Sn2SSe in Pmn21 was studied in rev-vdW-DF2, where its unit cell volume equals 207.4 Å³ and its number of formula units Z equals 2.

Within r2SCAN+rVV10, Sr2AgBi in P4/mmm is found to have a unit cell volume of 126.8 Å³ and a number of formula units Z of 1.

Within r2SCAN meta-GGA, Pd13Ga5 in C2/m is found to have a unit cell volume (36 atoms) of 527.4 Å³.

SrMg in Pm-3m was studied in GGA-PBEsol, where its unit cell volume equals 70.59 Å³ and its number of atoms in the cell equals 2.

Zr4Fe2Pt2Sb3As in C2 was studied in MACE-MPA-0 (machine-learned potential), where its unit-cell volume equals 472.0 Å³ and its number of formula units Z equals 2.

VBe8Si7As12P4 in P1 was studied in r2SCANh, where its conventional cell volume (32 atoms) equals 588.8 Å³.

ordered Sn0.125Ge0.875 in P3m1 was studied in SevenNet-0 (machine-learned potential), where its unit cell volume (8 atoms) equals 202.8 Å³ and its volume per atom equals 25.36 Å³.

Within PET-MAD-S 1.6 (machine-learned potential), WPb2 in P6222 is found to have a conventional cell volume (9 atoms) of 199.5 Å³.